Calculations on ZrRh6In5 in Cmmm with r²SCAN yield an energy above hull of 0.0 meV/atom, a cohesive energy of 4.83 eV/atom, a states at Fermi level of 0.30 per eV per atom, an unenhanced Sommerfeld coefficient of 8.4 mJ/(mol K²) and a density of 10.69 g/cm³.
With r²SCAN, we obtain for Mg14SnBi in Amm2 an energy above hull of 86 meV/atom, a cohesive energy of 1.86 eV/atom, a states at Fermi level of 0.37 per eV per atom, an unenhanced Sommerfeld coefficient of 13.9 mJ/(mol K²), a density of 2.99 g/cm³ and a formation energy with spin-orbit coupling of -0.008 eV/atom.